PET-OMat-S (machine-learned potential) predicts that orthorhombic lanthanum titanium trioxide in Pnma has a unit cell volume of 251.9 Å³, a number of atoms in the cell of 20 and a volume per atom of 12.60 Å³. r2SCAN meta-GGA gives LiSrCuO2 in P-1 a cell volume V of 410.1 Å³, a number of formula units Z of 6 and a volume per atom of 13.67 Å³. MACE-MPA-0+D3(BJ) (machine-learned potential) gives BNT (NaBiTi2O6) in P4mm a unit cell volume (Z = 1) of 124.2 Å³ and a volume per atom of 12.42 Å³. DFT (PBE) predicts that KFeSe2 in C2/c (remark: not the ground state) has a volume of the unit cell (Z = 4) of 443.9 Å³. r2SCAN+rVV10 predicts that Sc2CoCu in P4/mmm has a unit-cell volume of 64.48 Å³ and a number of atoms in the cell of 4. MACE-MPA-0 (machine-learned potential) gives Hf3VN4 in Cmmm a unit-cell volume of 177.9 Å³, a number of atoms in the cell of 16 and a volume per atom of 11.12 Å³. r2SCAN meta-GGA predicts that CaZnNF in R-3m has a conventional cell volume (hexagonal axes, Z = 6) of 305.0 Å³. rVV10 predicts that GaBP2 in P-6m2 has a cell volume (4 atoms) of 84.71 Å³. r2SCAN+rVV10+SOC predicts that Pb2SnSi3C6 in P1 has a volume of the unit cell (12 atoms) of 166.3 Å³. DFT (PBEsol) predicts that TiSO in Cmmm has a cell volume of 167.6 Å³ and a number of formula units Z of 4. PET-OMAD-S (machine-learned potential) gives K2NaLiSSe in Pmm2 a unit cell volume of 148.9 Å³ and a number of formula units Z of 1. r2SCAN meta-GGA predicts that FeCo7 in Fm-3m has a unit cell volume of 350.7 Å³ and a number of atoms in the cell of 32. MACE-MPA-0 (machine-learned potential) gives RuPt2AgAl4 in Pmmm a unit cell volume of 116.6 Å³, a number of atoms in the cell of 8 and a volume per atom of 14.57 Å³. PET-OMAD-S (machine-learned potential) predicts that Nb8As5P3 in P1 has a volume of the unit cell of 265.5 Å³, a number of formula units Z of 1 and a volume per atom of 16.60 Å³. DFT (PBE) gives ZrNb3C4 in R-3m a volume of the unit cell (hexagonal axes) of 279.7 Å³ and a number of atoms in the cell of 24. DFT (PBEsol) predicts that Nb8Ta3AlMo4 in Pm-3m has a unit-cell volume of 269.0 Å³, a number of formula units Z of 1 and a volume per atom of 16.81 Å³. PBE+D3(BJ) gives Si4C3Ge in P-4m2 a unit cell volume of 97.88 Å³, a number of atoms in the cell of 8 and a volume per atom of 12.23 Å³. r2SCAN+U predicts that Na6Ni3MnSb2O12 in P2 has a cell volume V (Z = 1) of 265.0 Å³. r2SCAN+rVV10 predicts that hafnium(IV) telluride (HfTe2) in R-3m has a cell volume V (hexagonal axes) of 285.6 Å³ and a number of formula units Z of 3. r2SCAN meta-GGA gives NaRuF6 in P312 a unit cell volume of 114.1 Å³ and a number of formula units Z of 1. PET-MAD-S 1.6 (machine-learned potential) gives half-Heusler TiPtGe a unit cell volume of 210.5 Å³ and a number of formula units Z of 4. r2SCAN meta-GGA gives YFe5Si3 in P4/mmm a unit cell volume of 123.2 Å³ and a number of formula units Z of 1. r2SCAN meta-GGA gives gallium sesquioxide (Ga2O3) in R-3 a cell volume V (hexagonal axes) of 302.7 Å³ and a number of formula units Z of 6. r2SCAN+rVV10 gives Na4SrP2 in R-3m a cell volume V (hexagonal axes) of 493.1 Å³, a number of atoms in the cell of 21 and a volume per atom of 23.48 Å³.